- Sn (100)/Ga-ended Ti2GaC (0001): r²SCAN+rVV10 work of separation 1.46 J/m^2, work of adhesion (capped at twice the metal surface energy) 1.19 J/m^2, equilibrium contact angle 0 °, separation between the metal and substrate slabs 2.42 Å
- Ti (10-11) [P63/mmc] with a TiAl (110) [P4/mmm] overlayer: r²SCAN+rVV10 work of separation 3.87 J/m^2, minimum distance across the interface d_min 2.68 Å, contact potential difference Φ(TiAl) − Φ(Ti) 0.195 eV